1. TlTaF6 (space group R-3m): DFT-HSE06 calculated Eg^dir 7.321 eV, median optical excitation energy 10.09 eV